Simulation summary

According to DFT (PBEsol), YPtAs (F-43m) has a softest optical mode frequency at q = 0 (negative if unstable) of 124.0 1/cm.
At the MACE-MPA-0 (machine-learned potential) level, HfTi<sub>5</sub>N<sub>6</sub> (No. 162) shows a V/N of 10 A^3/atom.
According to HSE06 hybrid DFT, a sheet of ScInSe<sub>2</sub>Te has a calculated minimum direct energy gap of 2.016 eV.
At the r2SCAN meta-GGA level, Na<sub>2</sub>TlPb (No. 225) shows a magnetization M of 0.0 μB per atom.
According to r2SCAN meta-GGA, K<sub>2</sub>CuAlF<sub>6</sub> (No. 225) has a V/N of 13 A^3/atom.
At the r2SCAN meta-GGA level, Cr6PtSi (Pm-3) shows a site magnetic moment (max.) of 2.60 Bohr magnetons, a volume magnetization μ<sub>0M</sub> of 0.00 T, a magnitude of the spin polarization at the Fermi level of 0.0 % and a min(E<sub>non</sub>-FM) − E<sub>FM</sub> of -162 meV per magnetic atom.
According to EAM (force field), hexagonal close-packed Zr (+1% biaxial strain in the (0001) plane) has an E<sub>strained</sub> − E<sub>unstrained</sub> of 2.231 meV/atom and a ⟨σ<sub>∥</sub>⟩ (tension positive) of 1.538 GPa.
At the r2SCAN meta-GGA level, RuCoSi<sub>2</sub> (No. 123) shows an enthalpy of formation of -0.4 eV atom⁻¹.
According to HSE06+D3, CaI<sub>2</sub> (No. 164) has an enthalpy of formation of -1.8 eV atom⁻¹. Experiment gives it a formation enthalpy of -533.5 kJ/mol (single crystal, 298 K).
According to HSE06 hybrid DFT, PaNiGa (No. 216) has a calculated energy band gap of 0.3 eV.
According to r2SCAN meta-GGA, AgPbMgF<sub>5</sub> (No. 14) has a magnetization M of 0.0 μB per atom.
According to r2SCAN meta-GGA, KC<sub>2</sub>O<sub>3</sub>F<sub>3</sub> (No. 8) (element: O) has an average screening-induced shift of the oxygen 1s level of 3.94 eV.
According to PET-OMat-S (machine-learned potential), gamma-TiAl (No. 123) (at 4 GPa) has a softest optical mode frequency at q = 0 (negative if unstable) of 272.5 1/cm.
At the r2SCAN+U level, Mn<sub>2</sub>FeO<sub>4</sub> (No. 141) shows a calculated density of 4.96 g cm⁻³ and a D(E<sub>F</sub>) of 0.52 per eV per atom.
At the r2SCAN meta-GGA level, CdSiSb<sub>2</sub> (No. 123) shows a density of states N(E) averaged over approximately E<sub>F</sub> ± 0.2 eV of 0.457 states/eV per atom.
At the r2SCAN meta-GGA level, MnPtGe (No. 62) shows an enthalpy of formation of -0.5 eV atom⁻¹.